First-principles data

We ran a hydrogen-like model (on r2SCAN+rVV10's band mass) on a Hᵢ center in 1T-TiS₂ (remark: a hydrogen-like estimate) and found that its defect's deepest level, from the nearer band edge is 0.00 eV and its defect's donor level, below the conduction-band bottom is 0.00 eV.